Simulation summary

alpha-AgGaO2 (R-3m) | vdW-DF-cx | unit cell volume (hexagonal axes, 12 atoms) 144.4 Å³
MoOs3 (P63/mmc) | r2SCAN meta-GGA | unit cell volume (8 atoms) 115.0 Å³
CdZnS2 (Pmn21) | DFT (PBEsol) | unit cell volume (8 atoms) 174.3 Å³
Si4GeC3 (P-43m) | r2SCAN meta-GGA | unit cell volume 101.2 Å³ | number of atoms in the cell 8
MnP (Cmcm) | TM (remark: doubtful: the cell isn't fully relaxed) | unit cell volume (Z = 4) 89.15 Å³
Cu2ZnSnSe4 (I-42m) | PET-OMAD-S+D3(BJ) (machine-learned potential) | unit cell volume 349.7 Å³ | number of formula units Z 2
Li2Sc3Pd3 (P4mm) | DFT (PBE) | unit cell volume 145.5 Å³ | number of atoms in the cell 8
Rh2VSn (I4/mmm) | r2SCAN meta-GGA | unit cell volume 121.8 Å³ | number of formula units Z 2 | volume per atom 15.23 Å³
CuMnSb (I-4m2) | DFT (PBE) | unit cell volume (Z = 2) 113.0 Å³ | volume per atom 18.84 Å³
Al3AsSb2 (Imm2) | PET-OMat-S (machine-learned potential) | unit cell volume (Z = 2) 333.9 Å³ | volume per atom 27.83 Å³
LaAlO3 (Imma) | DFT (PBE) | unit cell volume 222.9 Å³ | number of atoms in the cell 20
CsNaH2O2 (Pm) | SevenNet-0+D3(BJ) (machine-learned potential) | unit cell volume (6 atoms) 107.4 Å³
SiB4CO6 (P63mc) | r2SCAN meta-GGA | unit cell volume 177.8 Å³ | number of atoms in the cell 24
KAlF4 (P4/mbm) | DFT (PBEsol) | unit cell volume (Z = 2) 158.5 Å³
Zr3TiZnAl3 (Pm) | DFT (PBE) | unit cell volume 147.2 Å³ | number of atoms in the cell 8
CsKCd2SPo2 (Cm) | r2SCAN meta-GGA | unit cell volume 526.0 Å³ | number of atoms in the cell 14
EuCdSTe (R3m) | PET-OMat-S (machine-learned potential) | unit cell volume (hexagonal axes, Z = 3) 335.3 Å³
In5P4Sb (I-4) | GFN1-xTB (tight binding) | unit cell volume 555.4 Å³ | number of atoms in the cell 20
Pt15AgB16 (Cm) | r2SCAN meta-GGA | unit cell volume 746.9 Å³ | number of atoms in the cell 64
VOF (Pna21) | r2SCAN+rVV10 | unit cell volume (12 atoms) 127.2 Å³
Fe2GeO4 (Fd-3m) | LAK | unit cell volume (56 atoms) 611.5 Å³
δ-YH2 | revPBE+D3 | unit cell volume (Z = 4) 135.1 Å³
NiHfN2 (I41/amd) | r2SCAN+rVV10 (remark: not the ground state; doubtful) | unit cell volume (Z = 4) 163.8 Å³
NbSiC2 (Pmc21) | PET-MAD-S 1.6 (machine-learned potential) | unit cell volume 94.37 Å³ | number of formula units Z 2 | volume per atom 11.80 Å³